DFT results

When hexagonal VNbC2 (P-6m2) is calculated with GGA-PBEsol, the unit-cell volume is 39.45 Å³, the number of atoms in the cell is 4 and the volume per atom is 9.863 Å³.